First-principles data

We ran r²SCAN+rVV10 on LiLa2Te4 (P2_1/m, No. 11) and found that its cell volume V (Z = 2) is 430.2 Å³ and its volume per atom is 30.73 Å³. We ran PET-OMat-S (machine-learned potential) on brunogeierite (GeFe2O4) and found that its volume of the unit cell is 619.1 Å³ and its number of atoms in the cell is 56. When HgZnSSe (P3m1, No. 156) is calculated with PET-MAD-S 1.6+D3(BJ) (machine-learned potential), the cell volume is 95.51 Å³, the number of formula units Z is 1 and the volume per atom is 23.88 Å³. When SrMgSn2O6 (R3, No. 146) is calculated with r²SCAN+rVV10, the unit-cell volume (hexagonal axes, Z = 3) is 370.5 Å³. When Nb2BAs (P6_3/mmc, No. 194) is calculated with PET-OMAD-S (machine-learned potential), the unit cell volume (8 atoms) is 116.8 Å³. When TiV2C2 (Immm) is calculated with GAM, the unit cell volume is 108.2 Å³ and the number of formula units Z is 2. We ran r²SCAN+rVV10 on Al2GeSiTe6 (P31m) and found that its cell volume V is 295.0 Å³, its number of formula units Z is 1 and its volume per atom is 29.50 Å³. We ran r²SCAN on YSc2In2N5 (Imm2, No. 44) and found that its unit cell volume (20 atoms) is 251.3 Å³. When TaZr3Ti2N6 (P-3m1) is calculated with HSE06, the cell volume (Z = 1) is 129.3 Å³. When MgCuO2 (Cmme, No. 67) is calculated with r²SCAN, the volume of the conventional unit cell is 149.8 Å³ and the number of atoms in the cell is 16. We ran r²SCAN on FeCo6Pd2 (C2/m) and found that its unit-cell volume (Z = 2) is 215.7 Å³. We ran PBEsol on pyrite-type PtAs2 and found that its conventional cell volume (12 atoms) is 213.8 Å³. We ran MS2 on zinc-blende GaP (F-43m, No. 216) and found that its unit cell volume is 165.8 Å³ and its number of atoms in the cell is 8. When Rb2PdI6 (Fm-3m, No. 225) is calculated with PET-OMat-S (machine-learned potential), the volume of the conventional unit cell (36 atoms) is 1500 Å³. When AlB3N2As2 (R3m, No. 160) is calculated with PET-OMat-S (machine-learned potential), the unit cell volume (hexagonal axes, 24 atoms) is 271.6 Å³. We ran PET-OMAD-S (machine-learned potential) on Tl2InGaSe4 (I-42m, No. 121) and found that its unit-cell volume is 420.4 Å³ and its number of atoms in the cell is 16. When La3Ac (I4/mmm, No. 139) is calculated with r²SCAN, the volume of the conventional unit cell (8 atoms) is 313.7 Å³. When Cu2Au6In (Immm, No. 71) is calculated with PBEsol, the cell volume (Z = 2) is 292.8 Å³ and the volume per atom is 16.27 Å³. When Si3CSn2 (Imm2, No. 44) is calculated with PBEsol, the volume of the conventional unit cell (12 atoms) is 244.7 Å³. When Zn2TiO4 (C2/m, No. 12) is calculated with r²SCAN, the unit-cell volume is 157.6 Å³ and the number of atoms in the cell is 14. When MnFe8Co3Pd4 (P4mm) is calculated with MACE-MPA-0 (machine-learned potential), the unit cell volume is 205.5 Å³ and the number of formula units Z is 1. When FePt6In (P4/mmm, No. 123) is calculated with PBEsol, the cell volume V (Z = 1) is 121.1 Å³. When Co (Fm-3m, No. 225) is calculated with MACE-MPA-0 (machine-learned potential), the volume of the conventional unit cell (4 atoms) is 43.60 Å³. We ran r²SCAN on Sr10Nb5O14N5 (C2/m, No. 12) and found that its cell volume V (68 atoms) is 1027 Å³.